DFT results

crystal; symmetry; method; unit cell volume (Z = 6) [Å³]; volume per atom [Å³]
barium copper oxide BaCu₂O₄; C2/m; r²SCAN+U; 659.0; 15.69